First-principles data

1. NaBa₄Sb₃O₁₂ (Im3̄m), barium on the sodium site: r2SCAN with HSE06 band edges (remark: further charges may be stable) (1+/0) level relative to the valence band maximum 3.57 eV, (1+/0) level's depth below the conduction band minimum 0.01 eV
2. PtSe2 (Pnnm): optB88-vdW calculated energy gap 0.00 eV [observed: PtSe2 (1T, P-3m1): band gap = 0.62 eV (film, bilayer, scanning tunneling spectroscopy)]
3. Tl₃LaTb₂Se₆ (C2/m): r2SCAN+rVV10 V/N 29.6 Å³/atom
4. Ca₂IrRhAg (Cm): GGA-PBEsol calculated energy gap 0.00 eV
5. Ni₄AuAl₃ (P4/mmm): r²SCAN elastic constant C11 282 GPa, elastic constant C12 98.2 GPa, elastic constant C13 163 GPa, elastic constant C33 209 GPa, elastic constant C44 115 GPa, elastic constant C66 33.5 GPa
6. La₂SiO₄Se(010) slab (Pbcm), terminated by La over 2 O, from the bulk band edges: r²SCAN surface electron affinity 1.21 eV
7. Cr₂Se₂ClI (Pmm2): rVV10 VRH shear modulus G 21.71 GPa, Hill-averaged Young's modulus 53.21 GPa, maximum site-projected spin moment 2.917 μ_B, ν (Hill average) 0.226
8. Hf₀.₈Zr₀.₂O₁.₇₁N₀.₁₉/GaN insulator-semiconductor interface: dielectric-dependent PBE0 (remark: a learned potential made the glass) calculated band-gap energy of the gate insulator 5.285 eV
9. monoclinic As₂Te₃: r²SCAN formation enthalpy 0.00 eV per atom [observed: formation enthalpy = -9 kcal/mol (298 K)]
10. Y₆C₂I₇ (C2/m): r2SCAN+rVV10 total magnetic moment per atom 0.05 μB/atom
11. CuV₃O₈ (C2/m): r2SCAN+D3(BJ) (remark: doubtful: the result may have an error that comes from the set-up or the analysis) total magnetic moment per atom 0.16 μB/atom
12. Zr₂Mn₂In (Cmmm): r²SCAN reflectance at 450 nm 52 %, reflectance at 550 nm 54 %, reflectance at 633 nm 56 %, reflectance at 650 nm 57 %
13. C₁₀H₁₄NO₅P (P2₁): r2SCAN+rVV10 shifted to the HSE06 gap n∞ 1.66, optical dielectric constant 2.75, index of refraction n for 589 nm light 1.69, zero-frequency electronic birefringence Δn(0) 0.095, 589 nm birefringence 0.106, Abbe number 36
14. Ba₅Sb₈S₁₇ (C2/c): r2SCAN+rVV10 shifted to the HSE06 gap n∞ 2.73, optical dielectric constant 7.47, index of refraction n for 589 nm light 3.07, zero-frequency electronic birefringence Δn(0) 0.379, 589 nm birefringence 0.589, energy at which direct absorption first reaches 1 per micrometre 2.49 eV
15. La2O2(SO4) (C2/c), F on O's site, site 8f at 0.25 0.49 0.62, in the growth that favours it most: r2SCAN with HSE06 band edges energy of formation for net charge +1 with the electron chemical potential at the VBM -2.77 eV, energy of formation for net charge 0 with the electron chemical potential at the VBM 3.00 eV, energy of formation for net charge -1 with the electron chemical potential at the VBM 9.26 eV
16. 1T-ZrS₂, self-trapped electron: r2SCAN+rVV10 (remark: no self-trapped carrier was found) self-trapping energy EST 0.00 eV
17. BeCdSi₂P₄ (I4̄), dysprosium replacing cadmium: HSE (remark: 4f levels left out) (1+/0) level relative to the valence band maximum 1.83 eV, (1+/0) level's depth below the conduction band minimum 0.22 eV
18. TiNb₃Se₈ (P3̄m1): rMS-RPBEl mean density of states in a window of roughly ±0.4 eV centred on EF 0.522 states/eV per atom
19. Cs4RbH5 (R-3m): r2SCAN+rVV10 bulk modulus 11 GPa
20. Cu₃PSe₃S(010) slab (Cm), terminated by a half-occupied layer of CuSe over CuSe, from the bulk band edges: r²SCAN surface ionisation energy 5.19 eV
21. Sr2YScNi4Zn2 (C222), on the lattice of Sr2YScPt4Zn2: GGA-PBEsol lowest Γ-point phonon frequency excluding acoustic modes (imaginary reported as negative) 43.62 cm^-1
22. SrYCu2O5 (P4/mmm): r²SCAN electric field gradient Vzz at Cu -3.13 ×10²¹ V/m², asymmetry parameter η of the Cu EFG tensor 0.00, unsigned quadrupole coupling constant (QCC) of Cu 16.7 MHz, highest nuclear quadrupole resonance frequency of copper 8.33 MHz
23. Nb₂TeSe₈ (I422): r2SCAN+rVV10 elastic constant C11 41.8 GPa, elastic constant C12 24.2 GPa, elastic constant C13 5.0 GPa, elastic constant C33 115 GPa, elastic constant C44 0.9 GPa, elastic constant C66 19.8 GPa
24. Fe₃Ni (P4/mmm): r²SCAN volume-normalized absorption cross section of a small nanosphere in water (400–700 nm) 14 μm²/μm³, volume-normalized absorption cross section of a small nanosphere in water (700–1350 nm) 5.4 μm²/μm³